Calculations on tetragonal LaNbSe4 (P-4m2, #115) with PET-MAD-S 1.6 (machine-learned potential) yield a conventional cell volume of 155.8 Å³, a number of formula units Z of 1 and a volume per atom of 25.96 Å³.

With r2SCAN meta-GGA, we obtain for tetragonal BaCu5ZnP2 (P4/mmm, #123) a conventional cell volume of 145.6 Å³, a number of atoms in the cell of 9 and a volume per atom of 16.18 Å³.